Simulation summary

## Ca4Ir8As7 (P21/m)
r²SCAN results
unit-cell volume: 707.9 Å³
number of formula units Z: 2

## ZrOS (P213)
PET-OMat-S+D3(BJ) (machine-learned potential) results
conventional cell volume (Z = 4): 184.8 Å³
volume per atom: 15.40 Å³